DFT results

We ran DFT-r2SCAN on BaMg₂Au₂ in I4/mmm and found that its unit cell volume (Z = 2) is 252.8 Å³. We ran HSEsol on H3PO4 in P21/c and found that its volume of the conventional unit cell (Z = 4) is 329.3 Å³. When Zn2ZrTiN4 in Pc is calculated with DFT-r2SCAN, the volume of the unit cell (16 atoms) is 183.8 Å³ and the volume per atom is 11.49 Å³. We ran DFT-r2SCAN on Ti₇In₂SnB₆N₂ in P3m1 and found that its cell volume (18 atoms) is 215.1 Å³. We ran DFT-HSE06 on rhombohedral SrUO₄ and found that its unit cell volume (hexagonal axes, Z = 3) is 243.6 Å³. We ran revPBE on wurtzite ZnS and found that its unit cell volume (Z = 2) is 84.86 Å³. When BaSrCu2O4 in P42/nnm is calculated with r2SCAN+U, the unit cell volume is 230.4 Å³ and the number of atoms in the cell is 16. When ordered Mg₀.₆Zn₀.₄S in I4/mmm is calculated with DFT-PBEsol, the volume of the unit cell is 335.3 Å³ and the number of atoms in the cell is 20. When PdPt2 in P-3m1 is calculated with WC, the unit cell volume is 45.00 Å³ and the number of formula units Z is 1. We ran vdW-DF2 on LaYCo₆Sn₄ in P6/mmm and found that its cell volume (12 atoms) is 236.5 Å³. We ran PET-MAD-S 1.6 (machine-learned potential) on orthorhombic ZnCl₂ and found that its unit cell volume is 309.9 Å³ and its number of formula units Z is 4. When Ba₂Sn₃O₇(OH)₂ in P1̄ is calculated with r2SCAN+rVV10, the unit cell volume (Z = 1) is 208.8 Å³.